First-principles data

Formula  System  Functional  ΔEf without atomic relaxation [eV]  Change in net magnetic moment [μ_B]
half-Heusler NbIrSn  neutral Sn vacancy (VSn), in the tin-rich limit  r²SCAN  5.43  2